First-principles data

At the perturbation theory (r²SCAN) level, As4CaCuLuZn3 in P3m1, trigonal (temperature: 900, bands: hse06, carriers: electrons, doping: 19) shows an ε∞ (AMSET input) of 13.3.